First-principles data

r2SCAN gives CaMgTl₂Br₅Cl (P1, No. 1) a unit cell volume of 308.5 Å³ and a number of atoms in the cell of 10.

r²SCAN+SOC gives InBiSe₂ (R3m, No. 160) a unit cell volume (hexagonal axes, 12 atoms) of 359.0 Å³.